monoclinic CoPt3Si4 (No. 6)
functional: PBE
volume of the conventional unit cell (Z = 1): 115.1 Å³

tetragonal Ga3CuP2Se2 (No. 115)
functional: MACE-MPA-0 (machine-learned potential)
cell volume: 174.2 Å³
number of atoms in the cell: 8

tetragonal SnK2GeCl6 (No. 123)
functional: PBEsol
unit cell volume (10 atoms): 303.2 Å³

orthorhombic In4PAs3 (No. 38)
functional: rSCAN
unit cell volume (16 atoms): 442.0 Å³